Crystal & Symmetry & Case & Theory & Remark & Result & expt. \\
\hline
rock salt thulium monotelluride & #225 & 4f electrons treated as valence & LDA+U & - & calculated bandgap 0.0 eV & band gap = 0.3 eV (rocksalt) \\
Ni1 Pt2 Ti1 & #139 & - & r2SCAN & - & formation energy per atom -0.8 eV atom⁻¹ & - \\
amorphous Zr80B20 & - & - & r2SCAN & a learned potential made the glass & dens. 6.30 g/cc & - \\
Au1 In1 Ni1 Pd1 & #216 & - & r2SCAN & - & V/N 16 A^3/atom & - \\